Crystal  Space group  System  Theory  Result
SnInAg2Nd2  P3m1  (0001) surface  r²SCAN+rVV10  E_surf 1.29 J m-2
monolayer ZrS3 on In(101)  -  -  r²SCAN+rVV10  energy per unit area to separate the interface into unrelaxed slabs 0.441 J m-2; vertical distance between the monolayer and the surface 3.169 Å; contact work function 3.926 eV; change in E_vac after adding the 2D layer 0.785 eV
Bi4Ag3CaSr2  P-4m2  -  r²SCAN+rVV10  DOS at the Fermi level (SOC included) 0.15 per eV per atom
Sn12Pd4La  Im-3  -  r²SCAN  unscreened free-electron (Drude) plasma energy 3.31 eV; lowest plasmon energy 13.30 eV; plasmonic figure of merit −ε′/ε″ at 633 nm 0.24; solar absorptivity of the opaque material 32 %; light transmittance τv of a 10 nm layer 14 %; mean interband ε″ (800–2500 nm) 57